Calculated properties

1. monoclinic double perovskite strontium gadolinium tantalate: r2SCAN Gd quadrupolar coupling magnitude 110 MHz, highest NQR transition frequency for Gd 55.7 MHz, principal EFG component Vzz at the Ta site 3.89 ×10²¹ V/m², electric field gradient asymmetry η at the tantalum nucleus 0.72, Ta quadrupolar coupling magnitude 299 MHz, highest NQR transition frequency for Ta 60.4 MHz
2. InHfNbO6 (space group No. 163): r2SCAN Hf quadrupolar coupling magnitude 1378 MHz, highest NQR transition frequency for Hf 295 MHz, principal EFG component Vzz at the Nb site 4.90 ×10²¹ V/m², electric field gradient asymmetry η at the niobium nucleus 0.00, Nb quadrupolar coupling magnitude 37.9 MHz, highest NQR transition frequency for Nb 6.31 MHz
3. Ba6As2IBr3 (space group No. 12): r2SCAN+rVV10 I quadrupolar coupling magnitude 45.4 MHz, highest NQR transition frequency for I 13.0 MHz
4. ScTi2Ga4 (space group No. 139): r2SCAN Ti quadrupolar coupling magnitude 15.6 MHz, highest NQR transition frequency for Ti 3.34 MHz, principal EFG component Vzz at the Ga site -7.61 ×10²¹ V/m², electric field gradient asymmetry η at the gallium nucleus 0.24, Ga quadrupolar coupling magnitude 31.5 MHz, highest NQR transition frequency for Ga 15.9 MHz
5. LiNiInF6 (space group No. 102): r2SCAN+U Ni quadrupolar coupling magnitude 3.13 MHz, highest NQR transition frequency for Ni 1.58 MHz, principal EFG component Vzz at the In site 4.77 ×10²¹ V/m², electric field gradient asymmetry η at the indium nucleus 0.77, In quadrupolar coupling magnitude 89.1 MHz, highest NQR transition frequency for In 14.1 MHz
6. SrGa2SiO6 (space group No. 15): r2SCAN Ga quadrupolar coupling magnitude 36.2 MHz, highest NQR transition frequency for Ga 19.9 MHz, principal EFG component Vzz at the Si site 0.82 ×10²¹ V/m², electric field gradient asymmetry η at the silicon nucleus 0.99
7. MgCu2Au6 (space group No. 12): r2SCAN Cu quadrupolar coupling magnitude 4.22 MHz, highest NQR transition frequency for Cu 2.12 MHz
8. Gd3CuSiS7 (space group No. 173): r2SCAN Cu quadrupolar coupling magnitude 46.6 MHz, highest NQR transition frequency for Cu 23.3 MHz, principal EFG component Vzz at the Si site -0.92 ×10²¹ V/m², electric field gradient asymmetry η at the silicon nucleus 0.00
9. SrCaTeSe (space group No. 160): r2SCAN+rVV10 Ca quadrupolar coupling magnitude 0.249 MHz, highest NQR transition frequency for Ca 0.053 MHz, principal EFG component Vzz at the Te site 4.00 ×10²¹ V/m², electric field gradient asymmetry η at the tellurium nucleus 0.00, principal EFG component Vzz at the Se site -2.40 ×10²¹ V/m², electric field gradient asymmetry η at the selenium nucleus 0.00
10. Mg8ZnIn2 (space group No. 71): r2SCAN In quadrupolar coupling magnitude 43.5 MHz, highest NQR transition frequency for In 7.04 MHz
11. Ca2Ag3AlSn4 (space group No. 115): r2SCAN Al quadrupolar coupling magnitude 3.68 MHz, highest NQR transition frequency for Al 1.11 MHz
12. V4ZnGaC2 (space group No. 187): r2SCAN Ga quadrupolar coupling magnitude 54.9 MHz, highest NQR transition frequency for Ga 27.4 MHz, principal EFG component Vzz at the C site 0.16 ×10²¹ V/m², electric field gradient asymmetry η at the carbon nucleus 0.00
13. Sr2PdCu3Ge4 (space group No. 115): r2SCAN Pd quadrupolar coupling magnitude 50.5 MHz, highest NQR transition frequency for Pd 15.2 MHz
14. Sr2NiScPO3 (space group No. 129): r2SCAN Sc quadrupolar coupling magnitude 34.1 MHz, highest NQR transition frequency for Sc 7.31 MHz, principal EFG component Vzz at the P site 0.45 ×10²¹ V/m², electric field gradient asymmetry η at the phosphorus nucleus 0.00
15. ordered Cr2Ga0.5Al0.5 (space group No. 123): r2SCAN Al quadrupolar coupling magnitude 1.48 MHz, highest NQR transition frequency for Al 0.444 MHz
16. CsV3O6(TeO3)2 (space group No. 173): r2SCAN V quadrupolar coupling magnitude 6.96 MHz, highest NQR transition frequency for V 1.44 MHz